Calculated properties

Crystal & Space group & Case & Functional & Remark & Result & expt. \\
\hline
Rh5CsSe8 & No. 12 & - & DFT (r2SCAN) & - & energy above hull 0.0 meV/atom; cohesive energy 4.06 eV/atom; density 6.94 g/cm³ & - \\
Y4Te4O26S4 & No. 2 & - & DFT (r2SCAN) & - & electron effective mass 1.30 electron masses & - \\
CdTe(110)/cubic GaN(110) heterostructure & - & - & r2SCAN+rVV10 with HSE06 band edges & - & valence offset (film less substrate) 1.03 eV; conduction offset (film less substrate) -0.682 eV & - \\
Ba3OSe2 & No. 15 & - & r2SCAN+rVV10 & - & distance to the next valence band 0.00 eV & - \\
Zn2GeSiP4 & No. 82 & - & DFT (r2SCAN) & signs depend on the cell's orientation & ions' part of the Pockels coefficient (r63) 0.23 pm/V; ions' part of the Pockels coefficient (r41) 0.20 pm/V; ions' part of the Pockels coefficient (r51) -0.04 pm/V; ions' part of the Pockels coefficient (r13) -0.08 pm/V & - \\
Cu6BaSi2 & No. 123 & - & DFT (r2SCAN) & - & colour CIELAB (L*) 81; colour CIELAB (a*) -2; colour CIELAB (b*) 5; colour CIELAB (C*) 5 & - \\
CeCoIn5 & P4/mmm & - & DFT (r2SCAN) & - & formation energy -0.33 eV per atom & - \\
BiSc2IrO8 & Cmmm & at 600 K & DFT (r2SCAN) & - & lattice thermal conductivity (a) 7.3 W/(m K); lattice thermal conductivity (b) 6.1 W/(m K); lattice thermal conductivity (c) 12 W/(m K) & - \\
AlZn2YMg & No. 119 & - & DFT (PBEsol) & - & volume 19.1 Å³ per atom & - \\
GaCuSeS & No. 24 & V_Se center, in the growth regime where the defect forms most readily & r2SCAN with HSE06 band edges & - & formation energy with Fermi level at valence band top (charge +2) 1.37 eV; formation energy with Fermi level at valence band top (charge +1) 2.46 eV; formation energy with Fermi level at valence band top (charge 0) 1.76 eV; formation energy with Fermi level at valence band top (charge -1) 3.25 eV; formation energy with Fermi level at valence band top (charge -2) 4.50 eV & - \\
V3Ge(111)/Hf3Al3C5(0001) & - & - & r2SCAN+rVV10 & - & work of separation 3.91 J/m²; shortest distance across 2.31 Å; contact potential 0.64 eV & - \\
R-Nb2O5 & - & absolute temperature 300 K & DFT (r2SCAN) & - & lattice thermal conductivity 9.4 W/(m K); isotopically pure lattice thermal conductivity 9.4 W/(m K); lattice thermal conductivity in 100 nm grains 6.8 W/(m K); lattice thermal diffusivity 4.2 mm²/s; isochoric heat capacity 2.22 MJ/(m³ K); heat capacity weighted anharmonic linewidth percent of frequency 2.6 & Nb2O5 (amorphous): thermal conductivity = 1 W/(m K) (film, 298 K, before heating, picosecond thermoreflectance) \\